Simulation summary

crystal; symmetry; theory; mean electronic relative permittivity; long-wavelength refractive index (mean over directions)
HgCa₂F₆; Immm; GGA-PBEsol; 2.728; 1.652